First-principles data

Li3CuO2F2 (C2/m) by r2SCAN+rVV10 => conventional cell volume 136.2 Å³, number of formula units Z 2, volume per atom 8.510 Å³
Y2ZnRuO6 (P212121) by r²SCAN => conventional cell volume 987.2 Å³, number of formula units Z 8
Nb1 Se4 Ti1 (P2/m) by LDA => conventional cell volume 119.9 Å³, number of formula units Z 1
CdCl2 (R-3m) by r2SCAN+D3(BJ) => conventional cell volume (hexagonal axes) 223.5 Å³, number of formula units Z 3
O72 Te1 W5 Y36 (P-1) by r²SCAN => conventional cell volume (Z = 1) 1540 Å³, volume per atom 13.51 Å³
rutile germanium dioxide by SevenNet-0 (machine-learned potential) => conventional cell volume (Z = 2) 58.49 Å³, volume per atom 9.748 Å³
As1 Br1 Sn2 (Amm2) by LDA => conventional cell volume 203.8 Å³, number of formula units Z 2, volume per atom 25.47 Å³
Al1 In2 P1 Sb2 (P1) by GGA-PBEsol => conventional cell volume 175.9 Å³, number of atoms in the cell 6
Ba3ZnO4 (Pnma) by r²SCAN => conventional cell volume (32 atoms) 569.6 Å³
A15 tantalum by GGA-PBEsol => conventional cell volume 145.0 Å³, number of atoms in the cell 8
NaRb2Ag3BiSb (R3m) by GGA-PBEsol => conventional cell volume (hexagonal axes) 784.5 Å³, number of atoms in the cell 24, volume per atom 32.69 Å³
NiCuAl2 (Imm2) by r²SCAN => conventional cell volume (8 atoms) 101.4 Å³
Ge9 Sn1 (I-4m2) by GFN1-xTB (tight binding) => conventional cell volume 501.1 Å³, number of formula units Z 2
RbGd2AuO5 (P4/mbm) by GGA-PBE => conventional cell volume (18 atoms) 269.8 Å³, volume per atom 14.99 Å³
Cd3 Mg1 Te4 (R3m) by GGA-PBEsol => conventional cell volume (hexagonal axes) 816.3 Å³, number of formula units Z 3, volume per atom 34.01 Å³
As1 B15 Cu16 Se32 (I-4) by r2SCANh => conventional cell volume 2213 Å³, number of formula units Z 2